First-principles data

According to r2SCAN, Hf2Nb9Tc intermetallic (Pmm2, #25) has an electron-phonon resistivity at 300 K of 48.7 μΩ·cm.
According to PBEsol+DMFT, calcium nickel oxide (CaNiO2) (Pmmn, #59) (under 2 GPa) has a highest long-lived on-site d-electron moment in the paramagnetic (PM) phase of 1.892 μ_B and a largest instantaneous d-shell magnetic moment of 1.923 μ_B.
At the r2SCAN level, Zr4IrPd intermetallic (P4/mcc, #124) shows a Fermi-level DOS projected onto Zr 4d orbitals (per eV per Zr atom) of 1.19, a Fermi-level DOS projected onto Ir 5d orbitals (per eV per Ir atom) of 0.32 and a Fermi-level DOS projected onto Pd 4d orbitals (per eV per Pd atom) of 0.13.
According to r2SCAN, MgPd2CuGa2 intermetallic (P-3m1, #164) has a theoretical band gap of 0.00 eV.
At the LDA level, HfPdNiAl intermetallic (F-43m, #216) shows a mean atomic volume of 14.5 Å3/atom.
At the r2SCAN+rVV10 level, P3121 BeF2(10-10) on Pnma P2O5(100) shows a shortest film–substrate distance of 1.69 Å.
At the r2SCAN with spin–orbit coupling level, CB electrons in molybdenum trioxide (MoO3) (R3c, #161) shows a peak thermoelectric power factor per relaxation time at 300 K of 20 ×10¹⁰ W/(m K² s), a peak thermoelectric power factor per relaxation time at 600 K of 52 ×10¹⁰ W/(m K² s) and a peak thermoelectric power factor per relaxation time at 900 K of 70 ×10¹⁰ W/(m K² s).
According to r2SCAN+U+rVV10, titanium niobium oxide (TiNb2O6) (P42/mnm, #136) has a formation enthalpy of -3.00 eV/atom.
At the r2SCAN+rVV10 level, Ag2AsSe3 (Imm2, #44) (remark: metallic, and in good metals electrons carry most of the heat) shows a Pugh ratio (K/G) of 6.28, a longitudinal wave velocity of 3.03 km/s, a speed of sound (transverse waves) of 1.10 km/s, an average elastic wave velocity vm of 1.25 km/s, a TD of 127 K and a theoretical minimum κL of 0.34 W/(m·K).
At the PBEsol level, P incorporated on the Se sublattice (P_Se) (site 1 of 3) in a sheet of Hf2PtS3Se3 (site fraction 1/9) (remark: doubtful) shows a workfunction of 5.57 eV.
According to optB88-vdW, GeSi5 (P2/c, #13) (remark: doubtful: it includes the strain energy of another functional's geometry) has a formation enthalpy of 0.01 eV/atom.
According to HSE06, PdGeSe (Pca21, #29) has a theoretical minimum direct band gap of 0.60 eV.
At the HSE06 level, Gd4GaSbS9 (Aea2) (on the r2SCAN structure) shows a theoretical band gap of 3.11 eV. Experiment gives it a band gap of 2.41 eV (orthorhombic).
At the r2SCAN level, the S(2p) photoemission peak of Chevrel-phase TmMo6S8 (reference: 2H-TaS2, in space group 194) shows a binding energy EB (EF = 0) of 161.51 eV, a shift in binding energy of 0.70 eV, an initial-state BE shift of 0.60 eV and a final-state part of the XPS binding energy shift of 0.10 eV.
At the r2SCAN level, YTiRh2 intermetallic (P4/mmm, #123) shows an electron occupation of the 4d subshell per yttrium atom of 2.1, an occupied Y 4d band centre relative to EF of -2.49 eV, an electron occupation of the 3d subshell per titanium atom of 2.7, an occupied Ti 3d band centre relative to EF of -2.80 eV, an electron occupation of the 4d subshell per rhodium atom of 8.3 and an occupied Rh 4d band centre relative to EF of -2.98 eV.
According to r2SCAN, AgAu7In2Sn2 (I4/mmm) has a σ_abs/V for a small spherical nanoparticle in water at λ = 400–700 nm of 16 μm²/μm³ and a σ_abs/V for a small spherical nanoparticle in water at λ = 700–1350 nm of 2.0 μm²/μm³.